HSE06 with spin-orbit coupling gives Ga1 Na1 Te2 (I4/mcm) a ΔE_g (smallest vertical gap minus band gap, HSE06 with SOC) of 0.28 eV and a SOC-induced band gap narrowing (HSE06) of 0.10 eV.

HSE06 with spin-orbit coupling gives Ag1 F4 Lu1 (I4/mcm) a ΔE_g (smallest vertical gap minus band gap, HSE06 with SOC) of 0.27 eV and a SOC-induced band gap narrowing (HSE06) of 0.05 eV.

HSE06 with spin-orbit coupling gives K2SiP2 (Ibam) a ΔE_g (smallest vertical gap minus band gap, HSE06 with SOC) of 0.57 eV and a SOC-induced band gap narrowing (HSE06) of 0.00 eV.

HSE06 with spin-orbit coupling predicts that Al2 Pb1 Te4 (P4/nbm) has a ΔE_g (smallest vertical gap minus band gap, HSE06 with SOC) of 0.24 eV and a SOC-induced band gap narrowing (HSE06) of 0.27 eV.